Sc2ZrRu5B2 [P4/mbm, no. 127] / DFT-r2SCAN / average Bader volume of Sc 10.1 Å3 / average Bader volume of Zr 12.5 Å3 / average Bader volume of Ru 18.1 Å3 / average Bader volume of B 8.0 Å3
Hf16.67O66.67Si16.67 glass, Mo replacing Si, site average / DFT-HSE06 (remark: this method missed its lab check; a learned potential made the glass) / vertical charge transition level above the VBM, charge 0 to +1 1.51 eV / EC − Et, vertical transition 0 → +1 4.43 eV / vertical charge transition level above the VBM, charge 0 to -1 5.79 eV / EC − Et, vertical transition 0 → -1 0.15 eV / vertical charge transition level above the VBM, charge -1 to 0 2.45 eV / EC − Et, vertical transition -1 → 0 3.49 eV
CeRhH [Cmc21, no. 36] / DFT-r2SCAN / average Bader volume of Ce 20.6 Å3 / average Bader volume of Rh 22.6 Å3 / average Bader volume of H 7.7 Å3
TaAu3 [P-6m2, no. 187] / PET-OMat-S (machine-learned potential) / bulk modulus 148 GPa